Calculated properties

According to r²SCAN, Bi8Rh5 (space group P-1) has a density of 11.50 g/cm³, an energy above competing phases of 30 meV/atom, a cohesive energy of 3.68 eV/atom and a states at Fermi level of 0.46 per eV per atom. According to r²SCAN+U, NiMg8Cu15O32 (space group C2/m) has a density of 4.62 g/cm³. At the r²SCAN level, BaSrCa (space group P3m1) shows a density of 2.71 g/cm³. At the r²SCAN+rVV10 level, a-As8Te28Se64 shows a density of 4.762 g/cm³, a Young's modulus of 14.352 GPa, a mean coordination of 2.160 and a mean bond length of 2.513 Å. At the r²SCAN level, GaAl3P4 (space group Amm2) shows a density of 2.653 g/cm³, a mean distance to the nearest neighbour of 2.352 Å, a lattice constant a of 3.888 Å, a lattice constant b of 9.379 Å, a lattice constant c of 9.425 Å and a mean distance from Al to its 4 nearest neighbours of 2.370 Å. According to r²SCAN, amorphous Co57P25Ta18 (remark: a learned potential made the glass) has a density of 10.2 g/cm³. At the r²SCAN level, Zn4CO (space group Pm) shows a density of 6.16 g/cm³, an energy above competing phases of 108 meV/atom, a cohesive energy of 3.16 eV/atom and a states at Fermi level of 0.16 per eV per atom. At the r²SCAN level, Ba6In2Al10O25 (space group C2) shows a density of 4.36 g/cm³, an energy above competing phases of 68 meV/atom and a cohesive energy of 5.88 eV/atom.